TiTa (P2_1/m) by DFT (r2SCAN) -> μ_0M 0.011 T, spin polarisation P(E_F) 4 %